Computed values

RPBE predicts that cubic Yb (ytterbium) (space group Fm-3m) has a volume of the unit cell of 154.3 Å³ and a number of atoms in the cell of 4.